Crystal	Space group	System	Theory	Remark	Result
Ga2TeSe4	I4/m	N on Se's site, in the growth that favours it most	r2SCAN+rVV10 with HSE06 band edges	further charges may be stable	formation energy at the VBM for charge state +3 4.14 eV; formation energy at the VBM for charge state +1 3.23 eV; formation energy at the VBM for charge state 0 3.18 eV; formation energy at the VBM for charge state -1 3.67 eV
ordered ZnTe₀.₁₂₅Se₀.₈₇₅	F4̄3m	Se interstitial (Seᵢ), at the chemical potential limit most favorable to the defect	r2SCAN with HSE06 band edges	-	formation energy at the VBM for charge state +2 2.34 eV; formation energy at the VBM for charge state +1 2.44 eV; formation energy at the VBM for charge state 0 2.71 eV; formation energy at the VBM for charge state -1 5.69 eV; formation energy at the VBM for charge state -2 7.28 eV
RbNaS	P4/nmm	vacant Na site (Va_Na), at the chemical potential limit most favorable to the defect	r2SCAN+rVV10 with HSE06 band edges	further charges may be stable	formation energy at the VBM for charge state 0 1.14 eV; formation energy at the VBM for charge state -1 2.13 eV
Ba₅SnTe₆	C2/m	N atom occupying a Te lattice site (N_Te), 4i site at (0.26, 0, 0.74), under the growth conditions most favorable for the defect	r2SCAN+rVV10 with HSE06 band edges	further charges may be stable	formation energy at the VBM for charge state +3 3.17 eV; formation energy at the VBM for charge state +2 3.61 eV; formation energy at the VBM for charge state +1 4.16 eV; formation energy at the VBM for charge state 0 4.48 eV; formation energy at the VBM for charge state -1 5.22 eV
In₂MoO₄(TeO₃)₂	P2₁/c	Sb atom occupying a Te lattice site (Sb_Te), at (0.19, 0.19, 0.47), Wyckoff 4e, for the growth condition that minimizes the defect's E_f	r2SCAN+rVV10 with HSE06 band edges	-	formation energy at the VBM for charge state +1 -0.85 eV; formation energy at the VBM for charge state 0 1.45 eV; formation energy at the VBM for charge state -1 3.12 eV
β-TaON	-	C atom occupying an O lattice site (C_O), at the chemical potential limit most favorable to the defect	r2SCAN with HSE06 band edges	further charges may be stable	formation energy at the VBM for charge state +4 -2.29 eV; formation energy at the VBM for charge state +3 -0.80 eV; formation energy at the VBM for charge state +1 2.42 eV; formation energy at the VBM for charge state 0 4.25 eV; formation energy at the VBM for charge state -1 6.26 eV
C16H8F4N2S2	P21/c	N vacancy, in equilibrium with the phases into which the crystal would decompose	r2SCAN+rVV10 with HSE06 band edges	-	formation energy at the VBM for charge state +1 1.57 eV; formation energy at the VBM for charge state 0 1.67 eV; formation energy at the VBM for charge state -1 4.41 eV
BaAgSb	P6₃/mmc	Sb interstitial (Sbᵢ), at the chemical potential limit most favorable to the defect	r2SCAN+rVV10 with HSE06 band edges	further charges may be stable	formation energy at the VBM for charge state 0 1.64 eV; formation energy at the VBM for charge state -1 1.65 eV; formation energy at the VBM for charge state -2 2.06 eV; formation energy at the VBM for charge state -3 2.65 eV